With DFT-r2SCAN, we obtain for SrNi2Si2 [Fddd] an ε2^inter(3 eV) of 6.4 and an ε2^inter(5 eV) of 7.8.

With r2SCAN+rVV10, we obtain for Y5Sb4Te [I4/mmm] an ε2^inter(0.5 eV) of 2.0, an ε2^inter(0.75 eV) of 1.4, an ε2^inter(1 eV) of 3.0, an ε2^inter(1.25 eV) of 7.3, an ε2^inter(1.5 eV) of 8.0 and an ε2^inter(2 eV) of 11.

With DFT-r2SCAN, we obtain for La2Au3Al4Si2 [Cmmm] an ε2^inter(0.5 eV) of 48, an ε2^inter(0.75 eV) of 41, an ε2^inter(1 eV) of 31, an ε2^inter(1.25 eV) of 28, an ε2^inter(1.5 eV) of 20 and an ε2^inter(2 eV) of 14.

Calculations on Pt2InGe [Pmmn] with DFT-r2SCAN yield an ε2^inter(0.5 eV) of 40, an ε2^inter(0.75 eV) of 36, an ε2^inter(1 eV) of 18, an ε2^inter(1.25 eV) of 16, an ε2^inter(1.5 eV) of 14 and an ε2^inter(2 eV) of 11.

Calculations on HfZrCSb [P-6m2] with DFT-r2SCAN yield an ε2^inter(3 eV) of 13 and an ε2^inter(5 eV) of 12.

Calculations on La5AsTe4 [I4/mmm] with r2SCAN+rVV10 yield an ε2^inter(3 eV) of 3.7 and an ε2^inter(5 eV) of 9.6.

Calculations on Zr6RuSb2 [P-62m] with DFT-r2SCAN yield an ε2^inter(0.5 eV) of 60, an ε2^inter(0.75 eV) of 43, an ε2^inter(1 eV) of 34, an ε2^inter(1.25 eV) of 31, an ε2^inter(1.5 eV) of 28 and an ε2^inter(2 eV) of 21.

With DFT-r2SCAN, we obtain for La2Rh3Al5 [Ibam] an ε2^inter(3 eV) of 13 and an ε2^inter(5 eV) of 8.7.